[HSE06 hybrid DFT] yttrium indium gallium nitride (YInGaN3) (P2_1, no. 4), (001) facet, 10.6 Å thick layer: average nearest-neighbour interatomic distance = 2.029 Å, z_max − z_min of the slab's atomic positions = 8.895 Å, shortest interatomic distance = 1.936 Å
[DFT (PBEsol)] Rh-Ir compound Rh3Ir (P6_3/mmc, no. 194), constrained to the Rh3Co lattice: average nearest-neighbour interatomic distance = 2.620 Å, average nearest-neighbor distance at the 12-coordinate Ir site = 2.635 Å
[r2SCAN meta-GGA] titanium nitride (Ti4N5) (I4/m, no. 87), applied [110]–[001] shear of +3.6%: average nearest-neighbour interatomic distance = 2.042 Å, minimum distance from N to its nearest neighbors = 2.040 Å, maximum first-shell bond length around nitrogen = 2.208 Å
[HSE06 hybrid DFT] NaLiBeGeSe4 (I-4, no. 82), +1% axial strain along [001] at fixed cross-section: average nearest-neighbour interatomic distance = 2.390 Å, minimum distance from Se to its nearest neighbors = 2.253 Å, maximum first-shell bond length around selenium = 2.836 Å
[r2SCAN meta-GGA] Sr-Pd-Ag compound Sr2Pd2Ag (P4/mbm, no. 127), (100) facet, 14.8 Å thick layer: average nearest-neighbour interatomic distance = 2.857 Å, z_max − z_min of the slab's atomic positions = 14.29 Å, shortest interatomic distance = 2.666 Å
[r2SCAN meta-GGA] Nb-Ru compound Nb2Ru (P-3m1, no. 164), (11-20) facet, 9.0 Å thick layer: average nearest-neighbour interatomic distance = 2.670 Å, z_max − z_min of the slab's atomic positions = 6.847 Å, shortest interatomic distance = 2.586 Å
[r2SCAN meta-GGA] HfPb2GeO8 (Pmmm), on the lattice of HfSn2GeO8: average nearest-neighbour interatomic distance = 1.970 Å, average nearest-neighbor distance at the 6-coordinate Pb site = 2.102 Å
[r2SCAN meta-GGA] La-Ag-Zn compound La5AgZn4 (P4/mmm, no. 123), (110) facet, 7.9 Å thick layer: average nearest-neighbour interatomic distance = 3.160 Å, z_max − z_min of the slab's atomic positions = 5.280 Å, shortest interatomic distance = 3.117 Å
[HSE06 hybrid DFT] silver tin selenide (Ag2SnSe3) (Cmc2_1, no. 36), (010) facet, 7.3 Å thick layer: average nearest-neighbour interatomic distance = 2.545 Å, z_max − z_min of the slab's atomic positions = 5.262 Å, shortest interatomic distance = 2.493 Å
[r2SCAN meta-GGA] Sr-Ca-Au-Ga compound SrCaAu2Ga2 (P-3m1, no. 164), +1.5% axial strain along [1-100] at fixed cross-section: average nearest-neighbour interatomic distance = 2.860 Å, minimum distance from Au to its nearest neighbors = 2.652 Å, maximum first-shell bond length around gold = 2.679 Å
[HSE06 hybrid DFT] SrSi2-type BaSi2, (001) in-plane biaxial strain of +2.4%, no out-of-plane cell relaxation: average nearest-neighbour interatomic distance = 2.784 Å, minimum distance from Ba to its nearest neighbors = 3.399 Å, maximum first-shell bond length around barium = 3.460 Å
[HSE06 hybrid DFT] magnesium lead sulfide (MgPb4S5) (R-3m, no. 166), -1.5% axial strain along [11-20] at fixed cross-section: average nearest-neighbour interatomic distance = 2.861 Å, minimum distance from Mg to its nearest neighbors = 2.690 Å, maximum first-shell bond length around magnesium = 2.746 Å
[DFT (PBEsol)] Gd-Co-Sn compound GdCoSn2 (Cmmm, no. 65), constrained to the GdCoGa2 lattice: average nearest-neighbour interatomic distance = 2.500 Å, average Sn-site bond length (first coordination sphere) = 2.430 Å
[DFT (PBEsol)] Ba-Au compound BaAu2 (P6/mmm, no. 191), constrained to the BaCu2 lattice: average nearest-neighbour interatomic distance = 2.760 Å, average nearest-neighbor distance at the 3-coordinate Au site = 2.484 Å
[r2SCAN meta-GGA] Y-Co compound YCo (Cmcm, no. 63), constrained to the YGe lattice: average nearest-neighbour interatomic distance = 2.594 Å, average nearest-neighbor distance at the 9-coordinate Co site = 2.889 Å
[r2SCAN meta-GGA] BN (F-43m), +1.5% shear strain between [110] and [001]: average nearest-neighbour interatomic distance = 1.554 Å, minimum distance from N to its nearest neighbors = 1.554 Å, maximum first-shell bond length around nitrogen = 1.575 Å
[DFT (PBEsol)] Ti-Co-Al compound Ti3Co5Al2 (P4/mmm, no. 123), (110) facet, 8.2 Å thick layer: average nearest-neighbour interatomic distance = 2.425 Å, z_max − z_min of the slab's atomic positions = 6.388 Å, shortest interatomic distance = 2.326 Å
[DFT (PBEsol)] hafnium zirconium titanium oxide (Hf2ZrTiO8) (Pm, no. 6), +3% axial strain along [001] at fixed cross-section: average nearest-neighbour interatomic distance = 1.948 Å, minimum distance from Ti to its nearest neighbors = 1.815 Å, maximum first-shell bond length around titanium = 2.022 Å
[r2SCAN meta-GGA] Rb5CuO2Te (P4/mmm, no. 123), constrained to the Cs5CuO2Te lattice: average nearest-neighbour interatomic distance = 2.715 Å, average nearest-neighbor distance at the 2-coordinate Rb site = 3.007 Å
[r2SCAN meta-GGA] Al3AsSb2 (Pmm2, no. 25), constrained to the Ga3AsSb2 lattice: average nearest-neighbour interatomic distance = 2.547 Å, average nearest-neighbor distance at the 4-coordinate Al site = 2.591 Å
[HSE06 hybrid DFT] cesium scandium sulfide (CsScS2) (R3m, no. 160), (11-20) facet, 13.4 Å thick layer: average nearest-neighbour interatomic distance = 2.721 Å, z_max − z_min of the slab's atomic positions = 13.52 Å, shortest interatomic distance = 2.412 Å
[DFT (PBEsol)] cubic ZrAl3 (111), 4.7 Å thick layer: average nearest-neighbour interatomic distance = 2.733 Å, z_max − z_min of the slab's atomic positions = 2.741 Å, shortest interatomic distance = 2.703 Å
[DFT (PBEsol)] Mn5Zn (Cmmm), on the lattice of Mn5Al: average nearest-neighbour interatomic distance = 2.364 Å, average nearest-neighbor distance at the 14-coordinate Zn site = 2.616 Å
[r2SCAN meta-GGA] zinc nitride (ZnN6) (C2, no. 5), +3% axial strain along [100] at fixed cross-section: average nearest-neighbour interatomic distance = 1.280 Å, minimum distance from N to its nearest neighbors = 1.133 Å, maximum first-shell bond length around nitrogen = 1.225 Å